When ScInS₃ in Cmc2₁ is calculated with DD-r2SCANH with spin-orbit coupling, the calculated VBM–CBM gap is 3.0 eV. When PrHoH₂Br₄ in P6̄m2 is calculated with hybrid DFT (HSE06) (remark: 4f levels left out), the calculated VBM–CBM gap is 4.3 eV. When UNb₃O₁₀ in Fddd is calculated with r2SCAN+U, the electron effective mass is 1.20 mₑ. We ran DFT (r2SCAN) on ZrPd₆Ag in P4/mmm and found that its PDOS(E_F) of zirconium 4d orbitals per eV per atom of Zr is 0.35, its PDOS(E_F) of palladium 4d orbitals per eV per atom of Pd is 0.61 and its PDOS(E_F) of silver 4d orbitals per eV per atom of Ag is 0.11. We ran DFT (r2SCAN) on MgS in R3m (at 600 kelvin) and found that its frequency below which phonons contribute 50% of κ_L in 100 nm grains is 113 cm^-1 and its frequency below which phonons contribute 90% of κ_L in 100 nm grains is 205 cm^-1. We ran r2SCAN+U on RbCeIn₂Cl₆ in R3 and found that its VBM offset between the two spin channels is 0.67 eV and its absolute difference between majority- and minority-spin CBM energies is 0.82 eV. When BaAg₂O₄ in I4₁/a (at 300 kelvin) is calculated with DFT (r2SCAN), the lattice contribution to the thermal conductivity is 9.7 W m⁻¹ K⁻¹, the phonon thermal conductivity of the isotopically pure crystal is 9.7 W m⁻¹ K⁻¹, the κ_L at 100 nm grain size is 5.6 W m⁻¹ K⁻¹, the lattice contribution to the thermal diffusivity is 4.3 mm²/s, the volumetric heat capacity at constant volume is 2.23 MJ/(m³ K) and the heat-capacity-weighted anharmonic linewidth (% of frequency) is 1.6. We ran DFT (r2SCAN) on NaCrVSe4 in Pm and found that its V_zz(Na) is -0.68 ×10²¹ V/m², its electric field gradient asymmetry η at the sodium nucleus is 0.10, its abs(C_Q) for Na is 1.71 MHz, its highest nuclear quadrupole resonance frequency of sodium is 0.856 MHz, its V_zz(Cr) is -0.70 ×10²¹ V/m² and its electric field gradient asymmetry η at the chromium nucleus is 0.67. We ran DD-RSH-CAM on Sn_In in AgIn₅S₈ in F4̄3m (at (0.63, 0.63, 0.63) on a 16e lattice site) and found that its transition level ε(+/0) measured from the VBM is 1.27 eV and its transition level ε(+/0) measured down from the CBM is 0.01 eV. We ran r2SCAN+rVV10 on La₅BiAs₄ in I4/mmm and found that its shortest La–As distance is 3.03 Å and its shortest La–Bi distance is 3.14 Å. We ran r2SCAN+rVV10 with HSE06 band edges on V_Te in Ag₂SnTe₂S in Cmc2₁ (in the growth limit that most favours this defect) (remark: further charges may be stable) and found that its defect formation energy at mid-gap is 0.87 eV. When Tm₃Ru in Pnma is calculated with DFT (r2SCAN), the spectral reflectance R(λ) at 450 nm is 52 %, the spectral reflectance R(λ) at 550 nm is 52 %, the spectral reflectance R(λ) at 633 nm is 52 % and the spectral reflectance R(λ) at 650 nm is 52 %. When Ti₆GeSb in Amm2 ((1+1) SL) is calculated with OFR2, the average DOS within approximately ±0.4 eV of the Fermi level is 0.984 states/eV per atom. When FeAgGa in P4/nmm is calculated with DFT (r2SCAN), the Fe 3d electron count per atom (filled states) is 6.8, the occupied Fe 3d band center relative to the Fermi level is -2.51 eV, the Ag 4d electron count per atom (filled states) is 9.8, the occupied Ag 4d band center relative to the Fermi level is -5.22 eV, the Ga 4s electron count per atom (filled states) is 1.2 and the occupied Ga 4s band center relative to the Fermi level is -7.33 eV. When V_Re⁰ in Cs₃Re₃S₄I₄ in Fm3̄m (Re-rich growth conditions) is calculated with r2SCAN+rVV10, the unrelaxed E_form is 4.77 eV and the ΔM_net is 1 μB. When La₃IrPd₂ in Cmmm is calculated with DFT (r2SCAN), the average volume per atom is 24 Å3/atom. When Mn₂O(PO₄) in Pnma is calculated with r2SCAN+U, the average partial charge on manganese by Bader partitioning is 1.73 e, the average partial charge on phosphorus by Bader partitioning is 3.89 e and the average partial charge on oxygen by Bader partitioning is -1.47 e. We ran r2SCAN+rVV10 on Cu₃TiTe₄ in P4̄3m and found that its transparency bandwidth above the lowest plasmon energy is 0.00 eV, its hyperbolic bandwidth is 0.00 eV, its chroma in the L*a*b* color space is 10, its perceptual lightness L* is 70, its redness (a*) is -4 and its b* (yellowness/blueness) is 9. When MnGeF₄ in C2/c is calculated with r2SCAN+U, the magnetic moment is 0.0 Bohr magnetons per atom. When C₁₄H₁₃AgF₆N₅P in P1̄ is calculated with r2SCAN+rVV10 shifted to the HSE06 gap, the long-wavelength limit of the optical refractive index n_∞ is 1.78, the ion-clamped dielectric constant is 3.16, the index of refraction at 589 nm is 1.86, the long-wavelength Δn is 0.520, the birefringence Δn at 589 nm is 0.654 and the reciprocal dispersive power is 11. When CB electrons in CaSn₂O₄ in Imma is calculated with r2SCAN + spin-orbit coupling, the maximum PF/τ at 300 K with a Seebeck coefficient of at least 100 μV/K in magnitude is 12 ×10¹⁰ W/(m K² s). We ran DFT (r2SCAN) on Mg₂Cu in P4/mmm and found that its mass per unit volume is 3.138 g/cc, its avg. NN distance r_NN is 2.688 Å, its unit cell dimension a is 4.535 Å, its lattice parameter c is 2.886 Å and its d_min(Cu–any atom) is 2.688 Å. When C₁₂H₁₀N₂O₇S₂Zn₂ in P1̄ is calculated with r2SCAN+rVV10, the valence-band separation E_v1 − E_v2 is 0.00 eV. When Ca₅CoO₆ in C2/m is calculated with r2SCAN+U, the effective DOS N_v (T = 300 K) is 1.1e+20 cm^-3, the separation of the two highest valence bands in the VBM spin channel is 0.13 eV and the energy offset to the valence-band maximum of the other spin channel is 0.12 eV. When Mg₂RuIn in Immm is calculated with DFT (r2SCAN), the abs(C_Q) for Ru is 37.9 MHz, the highest nuclear quadrupole resonance frequency of ruthenium is 10.8 MHz, the V_zz(In) is -17.7 ×10²¹ V/m², the electric field gradient asymmetry η at the indium nucleus is 0.77, the abs(C_Q) for In is 330 MHz and the highest nuclear quadrupole resonance frequency of indium is 52.3 MHz. We ran DD-RSH-CAM on O_P in BaP₈ in P1̄ (atomic position 2i: 0.1, 0.38, 0.67) and found that its transition level ε(+/-) measured from the VBM is 0.57 eV and its transition level ε(+/-) measured down from the CBM is 0.89 eV. When HfInBi₂ in R3̄m is calculated with r2SCAN+rVV10, the PDOS(E_F) of hafnium 5d orbitals per eV per atom of Hf is 0.49, the PDOS(E_F) of indium 5s orbitals per eV per atom of In is 0.12, the PDOS(E_F) of indium 5p orbitals per eV per atom of In is 0.22, the PDOS(E_F) of bismuth 6s orbitals per eV per atom of Bi is 0.016 and the PDOS(E_F) of bismuth 6p orbitals per eV per atom of Bi is 0.23. We ran DFT (r2SCAN) on Au_In in amorphous InGaZnO (atomic ratio In:Ga:Zn:O = 14.3:14.3:14.3:57.1) (site-averaged, EF at VBM, μ from fcc Au and tetragonal In) (remark: the same calculation in HSE06 failed its lab check; a learned potential made the glass) and found that its formation energy for q = +1 is 4.63 eV, its formation energy for q = 0 is 4.71 eV, its formation energy for q = -1 is 6.31 eV and its formation energy for q = -2 is 7.57 eV. When Sc₂VRh₅B₂ in P4/mbm is calculated with DFT (r2SCAN), the electronic density of states at the Fermi level N(E_F) is 0.23 per eV per atom. We ran r2SCAN+rVV10 shifted to the HSE06 gap on NaRhBr₄ in C2/m and found that its calculated optical absorption onset relative to E_g is 0.62 eV, its absorption threshold for vertical transitions at α = 10 μm⁻¹ is 2.79 eV, its absorption coefficient at 589 nm from direct transitions is 0.00 per μm and its ideal PCE at 0.5 μm absorber thickness (direct transitions only) is 7.8 %. We ran hybrid DFT (HSE06) on Zr3W2 in I4/mmm (on the lattice of Ta3W2) and found that its B_0 is 210 GPa. When Al_Sn in HfSnS₄ in P3̄m1 (dopant: Al, 25%) is calculated with rev-vdW-DF2 (remark: doubtful), the total spin moment per cell is 0.470 μB and the largest local spin magnetic moment μ_spin is 0.140 μB.